DFT results

Q: What does HSE06 give for monoclinic ordered TlCuSe0.5S1.5 (#5)?
A: The calculated E_gap is 0.00 eV.

Q: What does r2SCAN+rVV10 give for trigonal Ba5O6H2 (#164)?
A: The volume is 18.9 Å3/atom.

Task: estimate the r2SCAN+rVV10 shifted to the HSE06 gap result for triclinic AuBiK2Cl6 (#1).
Answer: refractive index n (λ → ∞) 1.86, electronic dielectric constant 3.44, index of refraction at 589 nm 1.91, Δn(λ → ∞) 0.105, Δn(589 nm) 0.114 and Abbe number Vd 22

Task: estimate the LDA result for trigonal Ge3Cl2Br4 (#164).
Answer: optical transition energy (median) 4.901 eV

Task: estimate the r2SCAN result for trigonal Fe2Cr3V4 (#164).
Answer: Fe-site Vzz 0.80 ×10²¹ V/m² and electric field gradient asymmetry η at the iron nucleus 0.00

Q: What does r2SCAN give for laurite (RuS2)?
A: The absolute value of eQV_zz/h at the sulfur nucleus is 26.3 MHz and the highest S NQR frequency is 13.1 MHz.

Q: What does PBEsol give for tetragonal ordered In0.5Al0.5N (#115) (at p = 1.5 GPa)?
A: The lowest ω_opt(Γ) (< 0 if imaginary) is 201.7 cm⁻¹.

Task: estimate the PBEsol+DMFT result for cubic ordered Hf0.75Ti0.25C (#221).
Answer: maximum long-time d-shell magnetic moment in the paramagnetic phase 0.023 Bohr magnetons, largest instantaneous d-shell magnetic moment 1.478 Bohr magnetons and quasiparticle mass enhancement 1.014